Calculations on NiFeSb2O8 (Cmmm) with r2SCAN-L yield a computed electronic band gap of 0.00 eV. With r2SCAN meta-GGA, we obtain for Li3V5O8 (R-3m) an E_form of -2.50 eV per atom. With r2SCAN meta-GGA, we obtain for MgNi2Al9 (I41/amd) a ρλ along the worst axis of 23.6 ×10⁻¹⁶ Ω m². With r2SCAN meta-GGA, we obtain for Y13Hf16N30 (P-3m1) an E_form of -1.95 eV per atom.